Calculated properties

HSE06 run on monoclinic magnesium platinum gold oxide (MgPtAu₂O₄) (P2/m) finished: calculated band gap E_g = 0.84 eV